Computed values

beta-Mg2Si by r2SCAN -> electronic contribution to the dielectric constant 12.73; vs experiment: electronic permittivity = 13.3
Na3AlBi2 in Ibam by r2SCAN -> electronic contribution to the dielectric constant 10.63